Computed values

1. NbIr₂Cu₃Al₂ [P3m1]: HSE06 hybrid DFT theoretical bandgap 0.00 eV
2. TaVNi [Amm2]: r2SCAN meta-GGA DOS at E_F 0.86 per eV per atom
3. LaPdAg2 [R3m]: AM05 V/N 21.6 Å³ per atom
4. W₂Rh₃Ir₃ [Amm2]: r2SCAN meta-GGA formation energy -0.34 eV per atom
5. P6222 NbSi2(0001) on Fm-3m Pt(111): r2SCAN+rVV10 separation work 5.25 J m-2, shortest interatomic distance across the interface 2.34 angstrom, work function of the film minus that of the substrate -1.69 eV
6. MgHg₂Te₃ [Cc], Hg vacancy, Wyckoff 4a (0.0, 0.42, 1.0), at the chemical potential limit that most favors the defect: r2SCAN+rVV10 with HSE06 band edges (remark: further charges may be stable) defect formation energy at mid-gap 1.24 eV
7. Tl2HSeBr [P21/m], -1.2% biaxial strain in the (001) plane: M05-2X theoretical bandgap 4.45 eV
8. Ca2Zn3Ge [Pmc21]: r2SCAN meta-GGA G 38.4 GPa, Young's modulus 93.6 GPa, Poisson's ratio ν 0.22, theoretical density 4.72 g/cm³, inverse volume compressibility 55.2 GPa, universal anisotropic index 0.35